HgZn3S4 in Cm by Stillinger-Weber (force field) => volume of the unit cell 338.5 Å³, number of atoms in the cell 16
famatinite-type In₃GaAs₄ by WC => volume of the unit cell 436.2 Å³, number of formula units Z 2
Sc₆PSe₂S₃ in C2/m, No. 12 by r²SCAN => volume of the unit cell (24 atoms) 451.0 Å³, volume per atom 18.79 Å³
Ta₂Nb₄Mo₃W₃ in Cm, No. 8 by GGA-PBEsol => volume of the unit cell (24 atoms) 392.7 Å³
Hf₂Ir₂Co₂GaAl in P4̄m2, No. 115 by GGA-PBEsol => volume of the unit cell 115.8 Å³, number of atoms in the cell 8
CaScCF in R3̄m, No. 166 by r²SCAN => volume of the unit cell (hexagonal axes, 24 atoms) 412.6 Å³, volume per atom 17.19 Å³
TlCuBrI in P3m1, No. 156 by HSE => volume of the unit cell 148.4 Å³, number of atoms in the cell 4
Pb₂AlGaSn₂H₂ in P3m1, No. 156 by GGA-PBEsol => volume of the unit cell 328.4 Å³, number of formula units Z 2, volume per atom 20.52 Å³
LiH2N in P-421m by r2SCAN+D3(BJ) => volume of the unit cell (8 atoms) 56.85 Å³, volume per atom 7.106 Å³
ErRhIn in P6̄2m, No. 189 by GGA-PBE => volume of the unit cell (9 atoms) 189.6 Å³
Sn4SiGe3 in R3m by DFT-LDA => volume of the unit cell (hexagonal axes) 646.4 Å³, number of atoms in the cell 24
VMoCo8 in P4/m by SevenNet-0 (machine-learned potential) => volume of the unit cell (Z = 1) 111.9 Å³
Cd₃₁GeSe₂₄S₈ in Cm, No. 8 by HSEsol => volume of the unit cell 3473 Å³, number of formula units Z 2, volume per atom 27.13 Å³
TeAsCl in P3m1, No. 156 by HSE06+D3 => volume of the unit cell 80.49 Å³, number of formula units Z 1
Cs₂CeI₆ in P3̄m1, No. 164 by PBEsol+D3(BJ) => volume of the unit cell (Z = 1) 368.7 Å³, volume per atom 40.97 Å³
BeWN₂ in R3m, No. 160 by r²SCAN => volume of the unit cell (hexagonal axes, Z = 3) 106.4 Å³
tetragonal lead titanate by HSE => volume of the unit cell 67.65 Å³, number of atoms in the cell 5
Ge2Si in I41/amd by PET-OMAD-S (machine-learned potential) => volume of the unit cell (Z = 4) 260.3 Å³
Sc₂In₂Al₃GaN₈ in C2/m, No. 12 by PET-MAD-S 1.6 (machine-learned potential) => volume of the unit cell 326.0 Å³, number of formula units Z 2
Bi₄S₃ in C2/m, No. 12 by rev-vdW-DF2 => volume of the unit cell 396.9 Å³, number of formula units Z 2
SrPt4As6 in C2/c by GGA-PBEsol => volume of the unit cell (Z = 4) 858.5 Å³
ZrWSn₂S₈ in C2/m, No. 12 by r²SCAN => volume of the unit cell 565.1 Å³, number of formula units Z 2
Mg₄ZnS₅ in I4/m, No. 87 by MACE-MPA-0 (machine-learned potential) => volume of the unit cell 350.2 Å³, number of atoms in the cell 20
YCu₂Ga₂ in I4/mmm, No. 139 by MACE-MPA-0 (machine-learned potential) => volume of the unit cell (Z = 2) 173.6 Å³